Computed values

tetragonal FeIr3Al4 (P4/mmm) / r²SCAN / DOS(EF) 0.21 per eV per atom
orthorhombic CaPtGe (Pnma) / r²SCAN / DOS(EF) 0.41 per eV per atom
hexagonal TiAuAl (P6_3/mmc) / r²SCAN / DOS(EF) 0.57 per eV per atom
orthorhombic Cr3(PO4)4 (Cccm) / r2SCAN+U+rVV10 / DOS(EF) 0.31 per eV per atom
hexagonal ReTc2N (P-6m2) / r²SCAN / DOS(EF) 0.44 per eV per atom
tetragonal VAu3 (P4/mmm) / r²SCAN / DOS(EF) 0.37 per eV per atom
tetragonal La3RhTe2 (I4/mmm) / r2SCAN+rVV10 / DOS(EF) 0.68 per eV per atom
orthorhombic ScHfRh4Si2 (Amm2) / r²SCAN / DOS(EF) 0.39 per eV per atom
hexagonal BaY2Zn6 (P6/mmm) / r²SCAN / DOS(EF) 0.57 per eV per atom
tetragonal Nb2FeIn (P4/mmm) / r²SCAN / DOS(EF) 0.45 per eV per atom
hexagonal ScHf3 (P6_3/mmc) / r²SCAN / DOS(EF) 0.62 per eV per atom
tetragonal Mg5AuZn2 (I4/mcm) / r²SCAN / DOS(EF) 0.24 per eV per atom
tetragonal CaGaSn2 (P4/mmm) / r²SCAN / DOS(EF) 0.41 per eV per atom
tetragonal Ti8Pt3Ag (P4/mmm) / r²SCAN / DOS(EF) 0.53 per eV per atom
monoclinic V2Pd8Sn (C2/m) / r²SCAN / DOS(EF) 0.74 per eV per atom
cubic Ni8Zn36Ga5 (P-43m) / r²SCAN / DOS(EF) 0.11 per eV per atom
monoclinic Y4Mo2Si3C3 (C2/c) / r²SCAN / DOS(EF) 0.36 per eV per atom
orthorhombic BaLaCu10 (Pmmm) / r²SCAN / DOS(EF) 0.48 per eV per atom
tetragonal Ti5Au2Al (I4/mmm) / r²SCAN / DOS(EF) 0.49 per eV per atom
orthorhombic LiPd2AgH2 (Cmmm) / r²SCAN / DOS(EF) 0.15 per eV per atom
Ti2NbP (Cmcm) / r²SCAN / DOS(EF) 0.62 per eV per atom
orthorhombic YPdIn3 (Pnma) / r²SCAN / DOS(EF) 0.40 per eV per atom
hexagonal Y3Mg3Ag2Zn (P-62m) / r²SCAN / DOS(EF) 0.68 per eV per atom
hexagonal CaY5In3 (P6_3/mcm) / r²SCAN / DOS(EF) 0.39 per eV per atom